Simulation summary

* CrZrSi4C6 in Pmm2, No. 25, uniaxial ε_[001] = -3%, ε⊥ = 0: PBEsol+DMFT linear specific heat coefficient γ 12.80 mJ/(mol K²)
* AgNiCa in Imma, No. 74: PBEsol+DMFT linear specific heat coefficient γ 4.224 mJ/(mol K²)